Formula & Symmetry & Functional & Remark & Result \\
\hline
CuInSTe & I2$_1$2$_1$2$_1$, no. 24 & r2SCAN & - & unit cell volume (16 atoms) 408.5 Å³; volume per atom 25.53 Å³ \\
TiV3NiZn & I4/mmm & PBEsol & - & unit cell volume (Z = 4) 312.8 Å³ \\
Al$_4$As$_5$In$_4$PSb$_2$ & P1, no. 1 & r2SCAN & - & unit cell volume (16 atoms) 425.8 Å³ \\
Ag$_3$ScTe$_5$Zr & C2/m, no. 12 & r²SCAN+rVV10 & - & unit cell volume 1043 Å³; number of formula units Z 4 \\
Br$_6$Cs$_2$GeSn & P4/mmm, no. 123 & PBEsol & - & unit cell volume 357.7 Å³; number of formula units Z 1 \\
C$_2$HfSc & P6$_3$/mmc, no. 194 & MACE-MPA-0 (machine-learned potential) & - & unit cell volume (8 atoms) 102.6 Å³ \\
La1 Rb1 S3 Tl2 & P2_1/m & r²SCAN+rVV10 & - & unit cell volume 453.6 Å³; number of atoms in the cell 14 \\
Mo3Au2 & I4/mmm & r2SCAN & - & unit cell volume (10 atoms) 164.4 Å³ \\
Sc2InGaN4 & R3m & r2SCAN & - & unit cell volume (hexagonal axes) 268.5 Å³; number of atoms in the cell 24 \\
Ca$_3$Co$_8$LaP$_8$ & P4/mmm, no. 123 & r2SCAN & - & unit cell volume 290.2 Å³; number of atoms in the cell 20; volume per atom 14.51 Å³ \\
IrTa$_4$Zn$_3$ & Pmmm, no. 47 & SevenNet-0 (machine-learned potential) & - & unit cell volume (8 atoms) 128.2 Å³ \\
O$_4$RuTa & Cmmm, no. 65 & PBE & - & unit cell volume 137.5 Å³; number of formula units Z 2; volume per atom 11.46 Å³ \\
Sc2SeSCl2 & P2/c & r²SCAN+D4 & - & unit cell volume (12 atoms) 288.7 Å³; volume per atom 24.06 Å³ \\
GeHg$_2$P$_4$Pb & I-4, no. 82 & HSE06 & - & unit cell volume 390.7 Å³; number of formula units Z 2; volume per atom 24.42 Å³ \\
BeCd$_3$Mg$_2$S$_6$ & P3m1, no. 156 & PBEsol & - & unit cell volume (Z = 1) 267.4 Å³ \\
PdInSn2 & P-3m1 & PET-OMat-S (machine-learned potential) & - & unit cell volume 99.61 Å³; number of formula units Z 1 \\
MoS$_2$Se$_2$V & P-6m2, no. 187 & r²SCAN+rVV10 & - & unit cell volume (6 atoms) 115.5 Å³; volume per atom 19.25 Å³ \\
AgF$_4$Mn & I4$_1$md, no. 109 & r²SCAN+U & - & unit cell volume 342.7 Å³; number of atoms in the cell 24; volume per atom 14.28 Å³ \\
Mg$_2$O$_3$Zn & Immm, no. 71 & LDA & - & unit cell volume (Z = 2) 110.5 Å³; volume per atom 9.211 Å³ \\
(C4H8N10)Cl2·2H2O & P-1 & r²SCAN+rVV10 & - & unit cell volume (Z = 1) 289.5 Å³ \\
AlNbRu$_2$ & P4/mmm, no. 123 & MACE-MPA-0 (machine-learned potential) & - & unit cell volume 59.78 Å³; number of atoms in the cell 4; volume per atom 14.95 Å³ \\
NbP (niobium phosphide) & I4$_1$md, no. 109 & r2SCAN & - & unit cell volume 128.9 Å³; number of formula units Z 4 \\
delta-caesium lead iodide & Pnma, no. 62 & r²SCAN+D4 & - & unit cell volume (20 atoms) 911.2 Å³ \\
NaIn & Fd-3m & r²SCAN+SOC & - & unit cell volume (16 atoms) 393.1 Å³ \\
Co$_2$Pu & Fd-3m, no. 227 & PBEsol & doubtful & unit cell volume (Z = 8) 331.1 Å³ \\
BaGaMgZn & R3m, no. 160 & r2SCAN & - & unit cell volume (hexagonal axes) 334.2 Å³; number of atoms in the cell 12 \\
InPt$_2$SrTi & I-4m2, no. 119 & PET-MAD-S 1.6 (machine-learned potential) & - & unit cell volume (10 atoms) 216.6 Å³ \\
Zn4Te3S & Cm & CHGNet 0.3.0 (machine-learned potential) & - & unit cell volume 439.7 Å³; number of atoms in the cell 16; volume per atom 27.48 Å³ \\
In$_5$Ir$_4$Pt & P4/mmm, no. 123 & r2SCAN & - & unit cell volume 169.3 Å³; number of atoms in the cell 10 \\
CaGa$_2$Pd$_3$ & P6/mmm, no. 191 & r2SCAN & - & unit cell volume (Z = 1) 106.7 Å³ \\
C$_5$Si$_2$TiW$_2$ & P3m1, no. 156 & r²SCAN+SOC & - & unit cell volume 119.1 Å³; number of atoms in the cell 10 \\
Sr6S5 & C2/m & N12 & - & unit cell volume 640.0 Å³; number of formula units Z 2 \\